Simulation summary

Compound  Space group  Functional  Remark  Result
LaPtCuSn2  P21/m  DFT-r2SCAN  -  magnetic moment per formula unit 0.00 μB
LuErCl6  Amm2  r²SCAN+rVV10  4f moments left out  total magnetic moment per formula unit 0.00 μB
MgLu2B4O10  P2_1/c  DFT-r2SCAN  -  total spin moment 0.00 μB/formula unit
VOF2  Imm2  r²SCAN+D3(BJ)  another spin order may be lower  total magnetic moment 1.0 μB per formula unit
RbLuO2  P63/mmc  DFT-PBE  -  net magnetic moment 0.00 μB/formula unit
GaTeCl  Cmc2_1  r²SCAN+rVV10  -  total magnetic moment per formula unit 0.00 μB
Ti3ZrN4  Cmmm  DFT-PBEsol  -  net magnetic moment 0.00 μB/formula unit
RhMnF6  P-1  r²SCAN+U  -  magnetic moment 0.00 μB per formula unit
CdBa2  I4/mmm  r²SCAN+rVV10  -  magnetic moment 0.00 μB/formula unit
BeNi2V  P6_3/mmc  DFT-PBEsol  -  magnetic moment 0.00 μB per formula unit
fluorite-type LaH2  Fm-3m  HSE06+D3  -  magnetic moment per formula unit 0.00 μB
IrNi12Ge3  P4/mmm  DFT-r2SCAN  -  total magnetic moment per formula unit 4.66 μB
CaTlCsO3  C2/c  DFT-r2SCAN  -  magnetic moment per formula unit 0.00 μB
VGeSn  Fdd2  DFT-r2SCAN  another spin order may be lower  magnetic moment 0.94 μB/formula unit
PtHf4Si5  Cm  DFT-r2SCAN  -  magnetic moment 0.00 μB per formula unit
PbCoLiO4  Imma  DFT-r2SCAN  -  total magnetic moment 0.00 μB/formula unit